First-principles data

AcInSeS (I-4m2) | optB86b-vdW | formation enthalpy -1.39 eV/atom